{"formula": "AuSr2", "sg": "I4/mmm", "xc": "r2SCAN", "cell volume [Å³]": 215.4, "number of atoms in the cell": 6}
{"formula": "SnZnAg2Te4", "sg": "I-4", "xc": "N12", "cell volume (16 atoms) [Å³]": 506.9}
{"formula": "GaAl3As4", "sg": "Pm", "xc": "r2SCAN", "cell volume [Å³]": 182.8, "number of formula units Z": 1}
{"formula": "OsSe2", "sg": "Pa-3", "xc": "r2SCAN", "cell volume (Z = 4) [Å³]": 213.4, "volume per atom [Å³]": 17.78}
{"formula": "Bi3SeCl7", "sg": "P3m1", "xc": "r2SCAN+rVV10", "cell volume (Z = 1) [Å³]": 337.7, "volume per atom [Å³]": 30.70}
{"formula": "Li2CeSe3", "sg": "C2/m", "xc": "r2SCAN", "cell volume [Å³]": 554.9, "number of atoms in the cell": 24}
{"formula": "LaOCl", "sg": "P4/nmm", "xc": "PBEsol", "cell volume (6 atoms) [Å³]": 113.3}
{"formula": "Zn6AuCa2", "sg": "P-3m1", "xc": "PBEsol", "cell volume (9 atoms) [Å³]": 161.8}
{"formula": "Na8TeSeO10", "sg": "P1", "xc": "PBE", "cell volume [Å³]": 249.7, "number of formula units Z": 1}
{"formula": "Nowotny–Juza ZnLiP", "xc": "PBEsol", "cell volume (12 atoms) [Å³]": 182.4}
{"formula": "Tl2SeSO5", "sg": "P1", "xc": "PBEsol", "cell volume [Å³]": 169.1, "number of formula units Z": 1}
{"formula": "CoAsS", "sg": "P213", "xc": "r2SCAN", "cell volume (12 atoms) [Å³]": 172.0}